the calcium iron phosphide CaFe<sub>6</sub>P<sub>4</sub> in Amm2 was studied in r2SCAN, where its cell volume V equals 277.0 Å³ and its number of formula units Z equals 2. Within r²SCAN+rVV10, BiAsS3 in P21/c is found to have a cell volume V of 968.0 Å³, a number of formula units Z of 8 and a volume per atom of 24.20 Å³. Within r2SCAN, the magnesium zirconium nitride MgZrN<sub>2</sub> in R-3m is found to have a cell volume V (hexagonal axes, 12 atoms) of 137.6 Å³. Within r²SCAN+D3(BJ)-ATM, the Y-Ru-Al-Sn compound YRu<sub>3</sub>AlSn in P6<sub>3</sub>/mmc is found to have a cell volume V (Z = 2) of 216.2 Å³. In<sub>2</sub>Ga<sub>2</sub>SSe<sub>5</sub> in Cm was studied in PET-MAD-S 1.6+D3(BJ) (machine-learned potential), where its cell volume V equals 470.3 Å³ and its number of atoms in the cell equals 20. Within r2SCAN, the Ti-Ir-Au compound TiIrAu in Cmcm is found to have a cell volume V of 189.6 Å³ and a number of atoms in the cell of 12. NaAgCdPbO4 in I-4 was studied in HSE06, where its cell volume V equals 270.4 Å³, its number of atoms in the cell equals 16 and its volume per atom equals 16.90 Å³. Cu<sub>3</sub>InP<sub>2</sub>O<sub>8</sub> in C2/m was studied in MACE-MPA-0 (machine-learned potential), where its cell volume V equals 341.9 Å³ and its number of atoms in the cell equals 28. tetratin triphosphide in R-3m was studied in r2SCAN, where its cell volume V (hexagonal axes) equals 489.7 Å³ and its number of formula units Z equals 3. Ti<sub>3</sub>Al<sub>3</sub>Si<sub>2</sub>C<sub>4</sub> in P-3m1 was studied in mBEEF, where its cell volume V (Z = 1) equals 141.0 Å³ and its volume per atom equals 11.75 Å³. the cesium rubidium sodium sulfide CsRbNa<sub>2</sub>S<sub>2</sub> in P4mm was studied in PET-OMAD-S+D3(BJ) (machine-learned potential), where its cell volume V (6 atoms) equals 159.5 Å³ and its volume per atom equals 26.59 Å³. ThCr2Si2-type BaRu<sub>2</sub>As<sub>2</sub> was studied in r²SCAN+rVV10, where its cell volume V equals 211.3 Å³, its number of formula units Z equals 2 and its volume per atom equals 21.13 Å³. Within r2SCAN, PtTiO4 in Cmmm is found to have a cell volume V (12 atoms) of 128.0 Å³. Within HSE06, the magnesium indium gallium oxide MgInGa<sub>4</sub>O<sub>8</sub> in F-43m is found to have a cell volume V (Z = 4) of 623.7 Å³ and a volume per atom of 11.14 Å³. Within MACE-MPA-0 (machine-learned potential), LiSbSe<sub>2</sub> in P3m1 is found to have a cell volume V of 118.1 Å³ and a number of formula units Z of 1. barium nitride hydride in P-3m1 was studied in HSE06, where its cell volume V (Z = 1) equals 92.04 Å³. the Cs-Hg-Bi compound CsHg<sub>3</sub>Bi in I4mm was studied in r²SCAN+rVV10, where its cell volume V equals 328.5 Å³, its number of atoms in the cell equals 10 and its volume per atom equals 32.85 Å³. Within r2SCAN, CoNi4Cu in P4/mmm is found to have a cell volume V of 64.02 Å³ and a number of atoms in the cell of 6. the strontium hafnium oxide Sr<sub>4</sub>HfO<sub>6</sub> in R-3c was studied in PBE, where its cell volume V (hexagonal axes, Z = 6) equals 1060 Å³ and its volume per atom equals 16.06 Å³. MgAg<sub>2</sub>SnSSe<sub>3</sub> in Cm was studied in PET-OMat-S (machine-learned potential), where its cell volume V equals 434.7 Å³, its number of atoms in the cell equals 16 and its volume per atom equals 27.17 Å³. Within r²SCAN+rVV10, BeSi<sub>2</sub>Sb<sub>2</sub> in F222 is found to have a cell volume V of 2801 Å³ and a number of atoms in the cell of 120. the Ag-In-Sn compound Ag<sub>10</sub>InSn in C2/m was studied in HISS, where its cell volume V equals 442.6 Å³ and its number of formula units Z equals 2. NbCo6Ti5 in Cmmm was studied in SevenNet-l3i5 (machine-learned potential), where its cell volume V equals 321.9 Å³ and its number of atoms in the cell equals 24. the Ti-Pt-Ag compound TiPtAg in P4/nmm was studied in HSE06, where its cell volume V (6 atoms) equals 97.47 Å³. Ca<sub>2</sub>HfZrSbP<sub>3</sub> in Pm was studied in SCAN+rVV10, where its cell volume V equals 179.6 Å³ and its number of atoms in the cell equals 8. In<sub>5</sub>PAs<sub>4</sub> in I-4 was studied in GFN1-xTB (tight binding), where its cell volume V equals 555.0 Å³ and its number of formula units Z equals 2. Within HSE06+D3, δ-LiV<sub>2</sub>O<sub>5</sub> is found to have a cell volume V of 386.9 Å³ and a number of atoms in the cell of 32. the Ti-Ta-In compound Ti<sub>3</sub>TaIn<sub>2</sub> in P4/mmm was studied in HSE06, where its cell volume V equals 110.8 Å³, its number of formula units Z equals 1 and its volume per atom equals 18.46 Å³. In2AlPAs2 in I-4m2 was studied in PBE, where its cell volume V (Z = 2) equals 316.5 Å³ and its volume per atom equals 26.38 Å³. Within HSEsol, YIn<sub>31</sub>Se<sub>32</sub>S<sub>16</sub> in Cm is found to have a cell volume V (Z = 2) of 5304 Å³ and a volume per atom of 33.15 Å³. Within PBEsol, In<sub>5</sub>As<sub>3</sub>S<sub>3</sub> in Pmm2 is found to have a cell volume V of 309.9 Å³, a number of formula units Z of 1 and a volume per atom of 28.17 Å³. mercury tungstate in C2/c was studied in r²SCANh, where its cell volume V equals 326.4 Å³ and its number of atoms in the cell equals 24.